YMg3Pd [P21/m] by r2SCAN => cell volume 223.2 Å³, number of atoms in the cell 10
Cu2ZnGeTe4 [Aem2, orthorhombic] by r2SCAN => cell volume (Z = 4) 877.6 Å³
RhAl3 [Pm-3n, cubic] by HSE06 => cell volume 115.4 Å³, number of atoms in the cell 8, volume per atom 14.43 Å³
Ca(N3)2 (calcium azide) [Fddd, orthorhombic] by B3LYP => cell volume (56 atoms) 772.2 Å³, volume per atom 13.79 Å³
KNa3Cl4 [Pm-3m, cubic] by PBE => cell volume 206.4 Å³, number of formula units Z 1, volume per atom 25.80 Å³
Cs2Ag3I2Br3 [C2/m, monoclinic] by r2SCAN => cell volume (Z = 2) 720.7 Å³
Ca3ZnO4 [Pm-3m] by rigid-ion Morse (force field) => cell volume 102.5 Å³, number of atoms in the cell 8, volume per atom 12.81 Å³
W2MoCr [P4/mmm, tetragonal] by r2SCAN => cell volume 59.00 Å³, number of atoms in the cell 4
Lu2O2Se [P-3m1] by r2SCAN => cell volume 81.00 Å³, number of formula units Z 1, volume per atom 16.20 Å³
Al2Ti3O5 [P21/m, monoclinic] by r²SCAN+U => cell volume (40 atoms) 412.8 Å³
LuSCl [P21/c] by r²SCAN+rVV10 => cell volume (Z = 4) 274.1 Å³
Li2TaNbOs2Si2 [P-4m2, tetragonal] by r2SCAN => cell volume 110.4 Å³, number of formula units Z 1
Sn5C3 [R3m, rhombohedral] by PBEsol => cell volume (hexagonal axes) 479.7 Å³, number of atoms in the cell 24
A-type praseodymium(III) oxide by vdW-DF2 => cell volume (5 atoms) 85.45 Å³
LiCuO2 [Pmmn, orthorhombic] by r2SCAN => cell volume (8 atoms) 68.00 Å³
Na2MgHgF6 [R3, rhombohedral] by PBEsol => cell volume (hexagonal axes) 821.4 Å³, number of atoms in the cell 60
PdAu [Fd-3m, cubic] by EAM (force field) => cell volume (Z = 16) 507.0 Å³
AuZn5Ga4 [R-3m] by PBEsol => cell volume (hexagonal axes) 475.2 Å³, number of atoms in the cell 30
ZrSe2 (zirconium diselenide) [P63/mmc, hexagonal] by LDA => cell volume 144.7 Å³, number of atoms in the cell 6
Tc3P [I-42m] by r2SCAN => cell volume (Z = 8) 433.6 Å³
CrFe3 [Fm-3m] by r2SCAN => cell volume (16 atoms) 191.0 Å³
SrSn2As2 [R-3m, rhombohedral] by r2SCAN => cell volume (hexagonal axes) 420.6 Å³, number of formula units Z 3
LiZrIrGe [F-43m, cubic] by PBEsol => cell volume (16 atoms) 240.2 Å³
Cu3P (copper(I) phosphide) [P-3m1, trigonal] by r2SCAN => cell volume 99.60 Å³, number of atoms in the cell 8